Simulation summary

PBEsol gives CaMgTl2Cl6 in R-3 a conventional cell volume (hexagonal axes) of 789.2 Å³, a number of atoms in the cell of 30 and a volume per atom of 26.31 Å³. PBEsol predicts that Ti6MoWCo4 in I4/mmm, #139 has a conventional cell volume of 326.6 Å³ and a number of formula units Z of 2. r2SCAN predicts that Sc4SiN3 in P63/mmc, #194 has a conventional cell volume of 211.0 Å³, a number of formula units Z of 2 and a volume per atom of 13.19 Å³. r2SCAN predicts that AlGe4 in Pmma has a conventional cell volume (80 atoms) of 1722 Å³. SevenNet-l3i5 (machine-learned potential) gives Sc2TiSiO7 in Cm, #8 a conventional cell volume (Z = 2) of 277.4 Å³. r2SCAN gives TbGaH2 in Cmcm, #63 a conventional cell volume (Z = 4) of 192.6 Å³. r2SCAN gives K3Tl(TeO3)2 in P-3, #147 a conventional cell volume of 245.5 Å³, a number of atoms in the cell of 12 and a volume per atom of 20.46 Å³. r2SCAN+D4 predicts that Y3BiS6 in Pm, #6 has a conventional cell volume of 535.2 Å³ and a number of formula units Z of 2. r2SCAN+rVV10 gives Mn3As in Cmcm, #63 a conventional cell volume of 231.5 Å³, a number of atoms in the cell of 16 and a volume per atom of 14.47 Å³. HSE06 predicts that Tl2LuInTe4 in I-42m, #121 has a conventional cell volume of 552.5 Å³ and a number of atoms in the cell of 16. PBEsol gives TaNbC2 in P-6, #174 a conventional cell volume of 143.1 Å³ and a number of atoms in the cell of 12. r2SCAN predicts that barium metasilicate in R-3m, #166 has a conventional cell volume (hexagonal axes) of 532.9 Å³ and a number of atoms in the cell of 45. LDA predicts that SnSb2Te4 in R-3m, #166 has a conventional cell volume (hexagonal axes, 21 atoms) of 646.9 Å³. PBEsol gives HfSnO4 in Cmmm, #65 a conventional cell volume of 147.7 Å³ and a number of formula units Z of 2. r2SCAN gives BaSr2In3Sn3H3 in R3, #146 a conventional cell volume (hexagonal axes, 36 atoms) of 918.0 Å³. r2SCAN gives Ag4Ni4Bi in I4/mmm a conventional cell volume of 279.2 Å³ and a number of formula units Z of 2. MACE-MPA-0 (machine-learned potential) predicts that TiNb2N3 in P-6m2, #187 has a conventional cell volume of 63.40 Å³, a number of formula units Z of 1 and a volume per atom of 10.57 Å³. r2SCAN+U gives FeGeOsO6 in P312, #149 a conventional cell volume (9 atoms) of 92.43 Å³. revPBE+D3(BJ) gives Rb2PbSnIBr5 in Pmmm, #47 a conventional cell volume (10 atoms) of 418.6 Å³ and a volume per atom of 41.86 Å³. r2SCAN gives CsAlS2 in C2/c, #15 a conventional cell volume of 501.0 Å³ and a number of formula units Z of 4. r2SCAN+rVV10 gives Tl5USe4 in C2/m, #12 a conventional cell volume of 607.4 Å³, a number of atoms in the cell of 20 and a volume per atom of 30.37 Å³. LDA gives copper antimony disulfide in R3m, #160 a conventional cell volume (hexagonal axes, Z = 3) of 251.3 Å³. PBE predicts that BaLaAu in Cmcm, #63 has a conventional cell volume of 475.7 Å³ and a number of formula units Z of 4. r2SCAN predicts that Ti3AsN in Cmcm has a conventional cell volume of 265.0 Å³ and a number of formula units Z of 4.